Computed values

r2SCAN+U run on Mg4Ni2PtO8 [C2/m] finished: cell volume V = 300.9 Å³, number of formula units Z = 2
DFT (r2SCAN) run on LiAgTaNbO₆ [No. 146] finished: cell volume V (hexagonal axes) = 347.0 Å³, number of atoms in the cell = 30
DFT (r2SCAN) run on BaZrP₂ [No. 166] finished: cell volume V (hexagonal axes) = 300.1 Å³, number of formula units Z = 3, volume per atom = 25.01 Å³
DFT (PBEsol) run on NaScPb2O6 [R3] finished: cell volume V (hexagonal axes) = 399.2 Å³, number of formula units Z = 3
DFT (r2SCAN) run on YZrRu [No. 189] finished: cell volume V = 197.2 Å³, number of atoms in the cell = 9
optB86b-vdW run on Sn₇MoF₃₂ [No. 123] finished: cell volume V = 535.2 Å³, number of formula units Z = 1
PET-OMAD-S (machine-learned potential) run on Co₂SnSi₂ [No. 164] finished: cell volume V = 68.70 Å³, number of atoms in the cell = 5
r2SCANh run on HfWO₅ [No. 2] finished: cell volume V = 169.3 Å³, number of atoms in the cell = 14, volume per atom = 12.09 Å³
hybrid DFT (HSE06) run on alpha-ThSi2-type lanthanum digermanide [No. 141] finished: cell volume V = 287.4 Å³, number of formula units Z = 4
r2SCAN+D3(BJ)-ATM run on AlB2-type zirconium boride finished: cell volume V (3 atoms) = 30.62 Å³
PET-MAD-S 1.6+D3(BJ) (machine-learned potential) run on magnesium polonide (MgPo) [No. 216] finished: cell volume V (8 atoms) = 287.1 Å³
DFT (r2SCAN) run on Am₂O₂(CN₂) [No. 164] finished: cell volume V = 106.3 Å³, number of atoms in the cell = 7
RPBE run on B1 hafnium(III) nitride finished: cell volume V (Z = 4) = 95.13 Å³, volume per atom = 11.89 Å³
DFT (r2SCAN) run on Tb₂MgGe₂ [No. 127] finished: cell volume V = 224.4 Å³, number of formula units Z = 2
MS-B86bl run on Cr3Si-type Nb₃Sb finished: cell volume V (8 atoms) = 145.9 Å³, volume per atom = 18.23 Å³
PET-MAD-S 1.6 (machine-learned potential) run on Ga₃Al₂Sb₂As₃ [No. 44] finished: cell volume V = 503.5 Å³, number of atoms in the cell = 20
DFT (r2SCAN) run on BaAgBi [No. 194] finished: cell volume V (6 atoms) = 201.3 Å³
DFT (PBEsol) run on Li3Au [Fm-3m] finished: cell volume V = 244.8 Å³, number of atoms in the cell = 16
PBEsol+D3 run on Cd₃Zn₂HgO₆ [No. 12] finished: cell volume V (Z = 2) = 286.3 Å³
DFT (r2SCAN) run on PdZrF6 [R-3] finished: cell volume V (hexagonal axes, 24 atoms) = 369.6 Å³, volume per atom = 15.40 Å³
r2SCAN+D3(BJ) run on indium sesquitelluride (In₂Te₃) [No. 42] finished: cell volume V (20 atoms) = 642.3 Å³
PBE+U run on Si₃GeO₈ [No. 123] finished: cell volume V = 100.1 Å³, number of formula units Z = 1, volume per atom = 8.340 Å³
DFT (LDA) run on SnPbSi₂CGe₃ [No. 8] finished: cell volume V = 335.0 Å³, number of formula units Z = 2
RPBE run on wolframite-type scandium orthoniobate [No. 13] finished: cell volume V (12 atoms) = 146.1 Å³